Computed values

compound; symmetry; case; functional; remark; result; experiment
(Al2O3)0.701(La2O3)0.168(HfO2)0.131 glass; -; -; r²SCAN+rVV10; a learned potential made the glass; "vibrational entropy at 300 K 1.92 k_B per atom; zero-point energy 82.1 meV/atom"; -
KPtS2O9; P-1; -; r2SCAN; -; "energy above hull 20 meV/atom; cohesive energy 4.19 eV/atom; states at Fermi level 0.22 per eV per atom; unenhanced Sommerfeld coefficient 6.8 mJ/(mol K²); density 4.19 g/cm³; formation energy with spin-orbit coupling -1.270 eV/atom"; -
Sc3CoAl3Ge2; P-62m; +0.5% biaxial strain in the (10-10) plane; PBEsol+DMFT; -; electronic heat capacity coefficient γ 7.614 mJ/(mol K²); -
ScZrB4; Immm; -; r2SCAN; -; "energy above hull 2 meV/atom; cohesive energy 6.74 eV/atom; states at Fermi level 0.19 per eV per atom; unenhanced Sommerfeld coefficient 2.70 mJ/(mol K²); density 4.88 g/cm³"; -
hexagonal ZrRh2; P63/mmc, hexagonal; -; r2SCAN; -; "energy above hull 38 meV/atom; cohesive energy 6.31 eV/atom; states at Fermi level 0.52 per eV per atom; unenhanced Sommerfeld coefficient 3.69 mJ/(mol K²); density 10.25 g/cm³"; -
Y6Au2Se3S; C2/m; -; r2SCAN; -; "energy above hull 32 meV/atom; cohesive energy 5.20 eV/atom; states at Fermi level 0.46 per eV per atom; unenhanced Sommerfeld coefficient 12.8 mJ/(mol K²); density 6.82 g/cm³; formation energy with spin-orbit coupling -1.708 eV/atom"; -
SrAgF5; C2/c; -; r2SCAN; -; "vibrational entropy (50 K) 26.6 J/(mol K); vibrational entropy (100 K) 74.2 J/(mol K); vibrational entropy (200 K) 154.7 J/(mol K); vibrational entropy (298 K) 213.5 J/(mol K); vibrational entropy (600 K) 327.6 J/(mol K); vibrational entropy (1000 K) 415.1 J/(mol K)"; -
orthorhombic SrMnTa2N4; Cmcm, orthorhombic; -; r2SCAN; -; "energy above hull 115 meV/atom; cohesive energy 6.08 eV/atom; states at Fermi level 0.06 per eV per atom; unenhanced Sommerfeld coefficient 1.04 mJ/(mol K²); density 9.76 g/cm³; formation energy with spin-orbit coupling -1.062 eV/atom"; -
orthorhombic YMg2Zn4; Immm, orthorhombic; -; r2SCAN; -; "energy above hull 45 meV/atom; cohesive energy 2.15 eV/atom; states at Fermi level 0.45 per eV per atom; unenhanced Sommerfeld coefficient 7.42 mJ/(mol K²); density 4.97 g/cm³"; -
tetragonal HfCr2Al4; I4/mmm, tetragonal; -; r2SCAN; -; "energy above hull 81 meV/atom; cohesive energy 4.23 eV/atom; states at Fermi level 0.16 per eV per atom; unenhanced Sommerfeld coefficient 2.66 mJ/(mol K²); density 5.91 g/cm³; formation energy with spin-orbit coupling -0.269 eV/atom"; -
orthorhombic ScV4Si3; Amm2, orthorhombic; -; r2SCAN; -; "energy above hull 62 meV/atom; cohesive energy 5.20 eV/atom; states at Fermi level 0.45 per eV per atom; unenhanced Sommerfeld coefficient 8.40 mJ/(mol K²); density 4.83 g/cm³"; -
Rh4PdPt4; I4/mmm; -; r2SCAN; -; "energy above hull 25 meV/atom; cohesive energy 5.40 eV/atom; states at Fermi level 1.33 per eV per atom; unenhanced Sommerfeld coefficient 28.26 mJ/(mol K²); density 16.29 g/cm³; formation energy with spin-orbit coupling -0.006 eV/atom"; -
LaSiF7; P21/c; -; r2SCAN; -; "vibrational entropy (50 K) 18.0 J/(mol K); vibrational entropy (100 K) 57.6 J/(mol K); vibrational entropy (200 K) 134.1 J/(mol K); vibrational entropy (298 K) 198.0 J/(mol K); vibrational entropy (600 K) 333.9 J/(mol K); vibrational entropy (1000 K) 442.8 J/(mol K)"; -
tetragonal Hf2Ta2Ru; I4/mmm, tetragonal; -; r2SCAN; -; "energy above hull 71 meV/atom; cohesive energy 7.27 eV/atom; states at Fermi level 1.05 per eV per atom; unenhanced Sommerfeld coefficient 12.30 mJ/(mol K²); density 14.9 g/cm³; formation energy with spin-orbit coupling -0.283 eV/atom"; -
VCr2Rh9; P-3m1; -; PBEsol+DMFT; -; electronic heat capacity coefficient γ 84.42 mJ/(mol K²); -
orthorhombic Cu2Au4Ge; Cmmm, orthorhombic; -; r2SCAN; -; "energy above hull 95 meV/atom; cohesive energy 3.57 eV/atom; states at Fermi level 0.33 per eV per atom; unenhanced Sommerfeld coefficient 5.39 mJ/(mol K²); density 14.21 g/cm³; formation energy with spin-orbit coupling 0.051 eV/atom"; -
tetragonal Pd12PtAu3; P4/mmm, tetragonal; -; r2SCAN; -; "energy above hull 4 meV/atom; cohesive energy 4.12 eV/atom; states at Fermi level 1.10 per eV per atom; unenhanced Sommerfeld coefficient 41.6 mJ/(mol K²); density 13.87 g/cm³; formation energy with spin-orbit coupling -0.053 eV/atom"; -
4H-SiC; -; -; PET-OMAD-S (machine-learned potential); -; entropy at 298.15 K 17.394 J/(mol K); SiC (phase not stated): standard entropy 16.6 J/(mol K) (298 K)
(ZrO2)0.734(Al2O3)0.266 glass; -; -; r²SCAN+rVV10; a learned potential made the glass; "vibrational entropy at 300 K 2.00 k_B per atom; zero-point energy 76.8 meV/atom"; -
orthorhombic YPdGa4; Cmcm, orthorhombic; -; r2SCAN; -; "energy above hull 26 meV/atom; cohesive energy 3.88 eV/atom; states at Fermi level 0.26 per eV per atom; unenhanced Sommerfeld coefficient 3.66 mJ/(mol K²); density 7.29 g/cm³"; -
hexagonal ThHg3; P63/mmc, hexagonal; -; r2SCAN; -; "energy above hull 0.0 meV/atom; cohesive energy 2.14 eV/atom; states at Fermi level 0.52 per eV per atom; unenhanced Sommerfeld coefficient 4.88 mJ/(mol K²); density 13.92 g/cm³; formation energy with spin-orbit coupling -0.370 eV/atom"; ThHg3 (Ni3Sn type, P63/mmc): density 14.39 g/cm³ (calculated from X-ray lattice parameters)
orthorhombic La6Si2Sb; Immm, orthorhombic; -; r2SCAN; -; "energy above hull 51 meV/atom; cohesive energy 4.66 eV/atom; states at Fermi level 0.74 per eV per atom; unenhanced Sommerfeld coefficient 15.57 mJ/(mol K²); density 6.05 g/cm³; formation energy with spin-orbit coupling -0.718 eV/atom"; -
orthorhombic CoIr3; Pmmm, orthorhombic; -; r2SCAN; -; "energy above hull 26 meV/atom; cohesive energy 6.50 eV/atom; states at Fermi level 0.82 per eV per atom; unenhanced Sommerfeld coefficient 7.76 mJ/(mol K²); density 19.56 g/cm³; formation energy with spin-orbit coupling 0.019 eV/atom"; -
tetragonal AgCo3CuAl3; P4mm, tetragonal; -; PBEsol+DMFT; -; electronic heat capacity coefficient γ 100.56 mJ/(mol K²); -